First-principles data

When CoEuGe3 (I4mm) is calculated with DFT-r2SCAN, the field gradient Vzz (Eu) is 2.01 ×10²¹ V/m², the field gradient's asymmetry (Eu) is 0.09, the quadrupole coupling size (Eu) is 43.8 MHz, the highest NQR line (Eu) is 13.1 MHz, the field gradient Vzz (Co) is -1.41 ×10²¹ V/m² and the field gradient's asymmetry (Co) is 0.08.
When Sn2Hf (P6222) is calculated with DFT-r2SCAN, the field gradient Vzz (Hf) is -1.68 ×10²¹ V/m², the field gradient's asymmetry (Hf) is 0.23, the quadrupole coupling size (Hf) is 137 MHz, the highest NQR line (Hf) is 29.2 MHz, the field gradient Vzz (Sn) is -12.4 ×10²¹ V/m² and the field gradient's asymmetry (Sn) is 0.64.
When Nb4LiO6 (Pmmm) is calculated with DFT-r2SCAN, the field gradient Vzz (Li) is 0.29 ×10²¹ V/m², the field gradient's asymmetry (Li) is 0.04, the quadrupole coupling size (Li) is 0.281 MHz and the highest NQR line (Li) is 0.140 MHz.
We ran r2SCAN+rVV10 on Tl2GeAs2Te6 (P-3) and found that its field gradient Vzz (As) is -11.3 ×10²¹ V/m², its field gradient's asymmetry (As) is 0.00, its quadrupole coupling size (As) is 84.8 MHz, its highest NQR line (As) is 42.4 MHz, its field gradient Vzz (Te) is 49.0 ×10²¹ V/m² and its field gradient's asymmetry (Te) is 0.94.